Simulation summary

When GaO6Sc2Ti [P-31c] is calculated with r²SCAN+U, the volume of the unit cell (Z = 4) is 510.0 Å³.

We ran r2SCAN on Cu2SiTe4Zn [I-4] and found that its unit-cell volume is 425.3 Å³ and its number of atoms in the cell is 16.

When BaRhSi [P213] is calculated with optB86b-vdW, the conventional cell volume is 289.0 Å³ and the number of formula units Z is 4.

When Se4SnZr [P21/m] is calculated with r²SCAN+D3(BJ), the volume of the unit cell (Z = 2) is 313.6 Å³.

We ran r2SCAN on RbGeP [R3m] and found that its volume of the unit cell (hexagonal axes) is 242.4 Å³, its number of formula units Z is 3 and its volume per atom is 26.93 Å³.

When Pb2SSe [R-3m] is calculated with PET-MAD-S 1.6 (machine-learned potential), the cell volume V (hexagonal axes) is 337.5 Å³ and the number of formula units Z is 3.

We ran r2SCAN on Ru2SrTe5 [P21/c] and found that its unit cell volume is 1736 Å³, its number of formula units Z is 8 and its volume per atom is 27.12 Å³.

We ran PBE on Cd4OSb2 [I4/mmm] and found that its cell volume V is 330.9 Å³ and its number of formula units Z is 2.